DFT results

We ran HSE06 on a-GeSiSe (atomic ratio Ge:Si:Se = 18:17:65) (remark: a learned potential made the glass) and found that its calculated E_gap (excl. tail states) is 2.502 eV.